{"compound": "tetragonal Zn₅Ca₄Sr", "space_group": "P4/mmm, tetragonal", "method": "r²SCAN", "energy above hull [meV/atom]": 35, "cohesive energy [eV/atom]": 1.96, "states at Fermi level [per eV per atom]": 0.61, "unenhanced Sommerfeld coefficient [mJ/(mol K²)]": 14.5, "density [g/cm³]": 3.77}
{"compound": "orthorhombic SnInSr₂Se₅", "space_group": "Cmc2₁, orthorhombic", "method": "r2SCAN+rVV10", "energy above hull [meV/atom]": 39, "cohesive energy [eV/atom]": 3.97, "states at Fermi level [per eV per atom]": 0.43, "unenhanced Sommerfeld coefficient [mJ/(mol K²)]": 9.00, "density [g/cm³]": 5.40, "formation energy with spin-orbit coupling [eV/atom]": -1.351}
{"compound": "hexagonal Al₁₃Au₉Ba₄", "space_group": "P6̄m2, hexagonal", "method": "r²SCAN", "energy above hull [meV/atom]": 19, "cohesive energy [eV/atom]": 3.89, "states at Fermi level [per eV per atom]": 0.39, "unenhanced Sommerfeld coefficient [mJ/(mol K²)]": 23.9, "density [g/cm³]": 8.15, "formation energy with spin-orbit coupling [eV/atom]": -0.626}
{"compound": "monoclinic Pt₂Ca₅", "space_group": "C2/c, monoclinic", "method": "r²SCAN", "energy above hull [meV/atom]": 0.0, "cohesive energy [eV/atom]": 3.85, "states at Fermi level [per eV per atom]": 0.53, "unenhanced Sommerfeld coefficient [mJ/(mol K²)]": 8.75, "density [g/cm³]": 4.82, "formation energy with spin-orbit coupling [eV/atom]": -0.708}